Within DFT-HSE06, Ag2InO4 (I41/a) is found to have an average volume per atom of 12.0 A^3/atom.
Within r2SCAN+rVV10, SrThP2 (R-3m) is found to have a calculated smallest direct band-gap energy Eg,dir of 0.92 eV and a calculated E_gap with SO coupling of 0.65 eV.